Computed values

compound & symmetry & functional & volume of the unit cell (52 atoms) [Å³] \\
\hline
Mn$_4$GeS$_8$ & F$\bar{4}$3m & SevenNet-0 (machine-learned potential) & 955.6 \\